DFT results

At the rigid-ion Morse (force field) level, Cu2ZnSnO4 (space group C2/m) shows a volume of the conventional unit cell (16 atoms) of 194.6 Å³ and a volume per atom of 12.16 Å³.
At the r2SCAN meta-GGA level, Sr4Al6O12Te (space group I-43m) shows a cell volume of 828.9 Å³, a number of formula units Z of 2 and a volume per atom of 18.02 Å³.